Computed values

Crystal	Space group	Method	Result
AuCu₄Ca	Cmmm, No. 65	DFT (r2SCAN)	volume of the unit cell (12 atoms) 189.0 Å³
AlAs₃O₆	Cmc2₁, No. 36	r2SCAN+rVV10	unit-cell volume (Z = 4) 574.4 Å³
Ru₂Ta₃	R-3m, No. 166	DFT (PBEsol)	volume of the conventional unit cell (hexagonal axes) 474.6 Å³; number of formula units Z 6
Sr₄Te₃	R-3m, No. 166	hybrid DFT (HSE06)	unit cell volume (hexagonal axes) 865.9 Å³; number of atoms in the cell 21
α-NiS	P6₃/mmc, No. 194	AM05	cell volume V (Z = 2) 50.78 Å³
RbYZnS3	Cmcm	r2SCAN+rVV10	unit cell volume (Z = 4) 605.3 Å³; volume per atom 25.22 Å³
InAuNi₂	P4/mmm, No. 123	DFT (r2SCAN)	volume of the unit cell (Z = 1) 57.63 Å³
MoZnO₄	C2/c, No. 15	DFT (PBEsol)	unit cell volume (24 atoms) 271.8 Å³
alpha-SnSe	-	optB86b-vdW	volume of the conventional unit cell 216.2 Å³; number of atoms in the cell 8; volume per atom 27.02 Å³
Ba₂KAsO	Pnma, No. 62	r2SCAN+rVV10	unit cell volume 568.2 Å³; number of atoms in the cell 20; volume per atom 28.41 Å³
Mg2FeVO6	P4/mmm	DFT (PBEsol)	unit cell volume (10 atoms) 101.4 Å³
NbRuO₄	Cmmm, No. 65	SevenNet-0 (machine-learned potential)	unit cell volume 139.1 Å³; number of formula units Z 2; volume per atom 11.59 Å³
Ta₈ScLu₇O₃₂	C2, No. 5	r2SCANh	unit cell volume 1159 Å³; number of formula units Z 2
rock-salt CdSe	-	DFT (r2SCAN)	unit cell volume 183.8 Å³; number of formula units Z 4; volume per atom 22.97 Å³
In2Ga2TeSe2S	Cm	optPBE-vdW	volume of the unit cell 473.1 Å³; number of formula units Z 2
Zn₅Li₄Si₃	P3m1, No. 156	r2SCAN+rVV10	volume of the unit cell (Z = 1) 177.6 Å³; volume per atom 14.80 Å³